AlInCaF6 (P312) was studied in rMS-RPBEl, where its unit cell volume (9 atoms) equals 166.7 Å³. PdSr2H4 (I4/mmm) was studied in GGA-PBEsol, where its unit-cell volume (Z = 2) equals 200.3 Å³. Rh3Li2NaS6 (R-3) was studied in MACE-MPA-0+D3(BJ) (machine-learned potential), where its volume of the conventional unit cell (hexagonal axes) equals 577.7 Å³ and its number of formula units Z equals 3. PtCo2Zr2 (P4/mbm) was studied in r²SCAN, where its volume of the unit cell equals 158.4 Å³ and its number of atoms in the cell equals 10. CuGdLi8 (Pmma) was studied in r²SCAN, where its unit cell volume equals 424.4 Å³ and its number of formula units Z equals 2. AgKF3 (Pnma) was studied in r²SCAN, where its unit cell volume equals 320.2 Å³ and its number of formula units Z equals 4. Hg3Mg3BeS7 (R3m) was studied in PET-OMAD-S (machine-learned potential), where its unit cell volume (hexagonal axes, Z = 3) equals 942.7 Å³ and its volume per atom equals 22.45 Å³. Within GGA-PBEsol, Ni6PtFe (P4/mmm) is found to have a conventional cell volume of 89.51 Å³ and a number of atoms in the cell of 8. Within PET-OMat-S (machine-learned potential), Ga2AlPAs2 (I-4m2) is found to have a unit cell volume of 272.4 Å³, a number of atoms in the cell of 12 and a volume per atom of 22.70 Å³. Within r²SCAN, GeSi2 (C2/m) is found to have a volume of the conventional unit cell of 251.2 Å³ and a number of atoms in the cell of 12. Within DFT-LDA, Sn2HfSiO8 (I-4m2) is found to have a unit cell volume of 279.9 Å³ and a number of formula units Z of 2. Within r2SCAN+U, Ta2CrMg2O8 (P-1) is found to have a cell volume V (26 atoms) of 296.1 Å³. Ti5Gd7O20 (P1) was studied in r²SCAN, where its conventional cell volume equals 434.6 Å³, its number of atoms in the cell equals 32 and its volume per atom equals 13.58 Å³. ZnMgO2 (P-4m2) was studied in PBE+D3, where its volume of the unit cell (4 atoms) equals 48.33 Å³. Within r2SCAN+D3(BJ), Bi3As5 (R3m) is found to have a unit cell volume (hexagonal axes) of 641.2 Å³, a number of atoms in the cell of 24 and a volume per atom of 26.72 Å³. GaHf (P-6m2) was studied in PET-OMat-S (machine-learned potential), where its unit-cell volume equals 38.93 Å³, its number of formula units Z equals 1 and its volume per atom equals 19.47 Å³. HgSO4 (Pmn2_1) was studied in r²SCAN, where its unit cell volume (Z = 2) equals 154.2 Å³. GaCdRhIr (F-43m) was studied in HSE, where its cell volume V equals 239.0 Å³, its number of formula units Z equals 4 and its volume per atom equals 14.94 Å³. Within r²SCAN, AlInGa2O6 (R3) is found to have a unit cell volume (hexagonal axes) of 302.4 Å³ and a number of formula units Z of 3. Mg2Sn3O8 (C2/m) was studied in SevenNet-l3i5 (machine-learned potential), where its unit cell volume (26 atoms) equals 336.3 Å³. Nb2NiSe6 (P4_2/mnm) was studied in PET-OMat-S (machine-learned potential), where its volume of the conventional unit cell equals 402.2 Å³ and its number of formula units Z equals 2. Pd5V (Cmmm) was studied in SOGGA, where its cell volume V equals 168.5 Å³ and its number of atoms in the cell equals 12. V5Zn (Cmmm) was studied in HSE, where its unit cell volume (12 atoms) equals 159.0 Å³. NaCl-type YAs was studied in GGA-PBEsol, where its cell volume equals 189.8 Å³ and its number of atoms in the cell equals 8. wurtzite BeS (P6_3mc) was studied in r2SCAN+D3(BJ), where its volume of the conventional unit cell equals 57.05 Å³ and its number of atoms in the cell equals 4. Y2Bi2PCl (P3m1) was studied in PBE+D3(BJ), where its conventional cell volume (12 atoms) equals 336.1 Å³. Within GGA-PBE, ReNa2O4F (P4_222) is found to have a volume of the conventional unit cell (16 atoms) of 485.9 Å³. NpLiNa3O5 (Cm) was studied in HISS, where its cell volume V equals 244.9 Å³, its number of atoms in the cell equals 20 and its volume per atom equals 12.24 Å³. Sr3Ca5Mn8O24 (P4/mmm) was studied in r2SCAN+U, where its volume of the unit cell equals 423.2 Å³, its number of atoms in the cell equals 40 and its volume per atom equals 10.58 Å³. Within r²SCAN, Zn2CdMg2Te5 (Imm2) is found to have a unit cell volume of 638.2 Å³ and a number of formula units Z of 2. Within r²SCAN, AlGaSc6 (P-6m2) is found to have a unit-cell volume of 171.3 Å³ and a number of atoms in the cell of 8. RhAs (Pnma) was studied in r²SCAN, where its unit-cell volume equals 125.1 Å³, its number of atoms in the cell equals 8 and its volume per atom equals 15.64 Å³.